Simulation summary

According to r2SCAN+rVV10, HoRh(100) [Pm-3m]/Ni2In3(01-11) [P-3m1], lattice match 2 has an interfacial work of separation of 3.19 J m⁻², a minimum interfacial distance of 2.51 Å and a ΔΦ (film relative to the substrate) of 0.109 eV.